DFT results

| crystal | space group | system | theory | remark | result |
|---|---|---|---|---|---|
| Ca10P6O24Se | P-3 | hole carriers | r²SCAN with spin–orbit coupling | The holes are so heavy that they may hop rather than move in bands, which the calculation assumes | Seebeck coefficient S at T = 600 K and doping concentration 1e+18 cm⁻³ 716 μV K⁻¹; Seebeck coefficient S at T = 600 K and doping concentration 1e+19 cm⁻³ 518 μV K⁻¹; Seebeck coefficient S at T = 600 K and doping concentration 1e+20 cm⁻³ 318 μV K⁻¹; Seebeck coefficient S at T = 600 K and doping concentration 1e+21 cm⁻³ 109 μV K⁻¹ |
| Ba4Sb2SiS11 | Cmc2_1 | 121Sb Mössbauer spectrum | r²SCAN+rVV10 | - | mean IS (vs. InSb) -4.46 mm/s |
| molybdenum monoboride (001) [I4_1/amd] deposited on neodymium monoselenide (100) [Fm-3m] | - | - | r²SCAN+rVV10 | - | work of separation W_sep 1.89 J/m²; minimum distance across the interface d_min 2.64 Å; interfacial contact potential 2.16 eV |
| AgScSe2(10-14) [P-3m1] deposited on bismuth oxyfluoride (001) [P4/nmm] | - | - | r²SCAN+rVV10 | - | work of separation W_sep 0.62 J/m²; minimum distance across the interface d_min 2.08 Å; interface dipole barrier 0.90 eV |